lithium neodymium rhodium oxide (LiNd$_2$RhO$_6$) (P2$_1$/c) | r²SCAN (remark: 4f levels left out) | net moment without 4f moments 2 μB per formula unit | magnetisation without 4f moments 0.20 T | spin polarisation at Fermi level percent without 4f moments -100